We ran r2SCAN+U on BiFeO<sub>4</sub> (space group I4<sub>1</sub>md) (at 300 kelvin) and found that its third- to second-order force ratio F<sub>3</sub>/F<sub>2</sub> in percent at classical thermal displacements is 15, its 4ph percentage of the scattering rate of heat-carrying modes is 4 and its percentage contribution of tunneling to thermal conductivity is 4.